Within HSE12s, the point defect Mo<sub>W</sub> in WIrO<sub>6</sub> (No. 225) (1 of 4 replaced) (remark: doubtful) is found to have a spin polarisation near the Fermi level of 2.27 %, a net spin moment of the cell of 11.29 μB and a largest spin moment on one atom of 1.242 μB.

GdCo<sub>2</sub>Ge<sub>2</sub> (No. 139) was studied in HSE06 (remark: not the ground state), where its spin polarisation near the Fermi level equals 1.30 % and its largest spin moment on one atom equals 7.190 μB.

DyCu₃B₂ (P6/mmm, hexagonal) was studied in GGA-PBEsol, where its spin polarisation near the Fermi level equals -59.78 % and its largest spin moment on one atom equals 4.796 μB.

Bi<sub>3</sub>FeO (No. 221) was studied in LDA (remark: not the ground state; doubtful), where its spin polarisation near the Fermi level equals -59.83 %.

Within HSE06, a (101)-oriented surface of Co<sub>2</sub>TlSe<sub>2</sub> (No. 139) (3.6 Å thin film) (remark: doubtful) is found to have a spin polarisation near the Fermi level of 26.13 % and a largest spin moment on one atom of 2.120 μB.

MnPd3 (P63/mmc) was studied in r²SCAN (remark: doubtful), where its spin polarisation near the Fermi level equals -54.44 %.

Within SCAN, Ti<sub>4</sub>N (No. 221) (lattice parameters set to Zr<sub>4</sub>N values) is found to have a spin polarisation near the Fermi level of -30.29 % and a largest spin moment on one atom of 0.982 μB.

Within BEEF-vdW, Pd substituting for Si in Co2FeSi (Fm-3m) (1 in 8) (remark: doubtful) is found to have a spin polarisation near the Fermi level of -48.70 %.